Calculated properties

At the DFT (r2SCAN) level, an O interstitial complexed with H at an interstitial site in alpha-alumina (R-3c, #167) (remark: the host may rearrange around H_i–O_i(-3)) shows a metastable trap level Et − Ev (2-/3-) of 4.45 eV.